DFT results

Ba₈Rh₂Pt in C2/m, no. 12; Ziman's formula (on r2SCAN's electron-phonon coupling, with PBEsol's spin-orbit correction); relative increase in electron-phonon resistivity with temperature at room temperature in r²SCAN (spin-orbit correction included, if any): 0.337 % per K